Computed values

Calculations on V4Mn5Si in P4/mmm with r²SCAN yield a magnetisation of 0.37 T and a spin polarisation at Fermi level of 41 %.